DFT results

- SbGaS₂Se (Cm): LDA (remark: doubtful: it relaxed to a cell whose proportions differ from the given one's by over 8%) volume of the conventional unit cell 260.6 Å³, number of formula units Z 2, volume per atom 26.06 Å³
- BaReO₃ (barium rhenium oxide) (P6₃/mmc): HSE06 unit cell volume (Z = 8) 537.6 Å³, volume per atom 13.44 Å³
- HgBeS₂ (mercury beryllium sulfide) (I4̄2d): r2SCAN cell volume V (16 atoms) 307.4 Å³, volume per atom 19.21 Å³
- TiCu intermetallic (P6̄m2): PBEsol unit-cell volume 27.51 Å³, number of formula units Z 1, volume per atom 13.76 Å³
- orthorhombic potassium sulphate: PBE0 unit-cell volume 444.9 Å³, number of formula units Z 4
- W₂S₃Se (P2/m): r2SCAN+D3(BJ) unit cell volume 223.4 Å³, number of formula units Z 2
- Li2NaAs (Fm-3m): PBE+D4 conventional cell volume 260.8 Å³, number of formula units Z 4
- Cu₂CdSiS₂Se₂ (C2): LDA unit cell volume 316.4 Å³, number of formula units Z 2, volume per atom 19.78 Å³